DFT results

orthorhombic Cu$_2$Au$_5$Al [Pbam, #55] by the RPA on formation and cohesion (on r2SCAN's orbitals) => cohesive energy by the RPA 3.43 eV per atom, formation energy by the RPA -0.16 eV per atom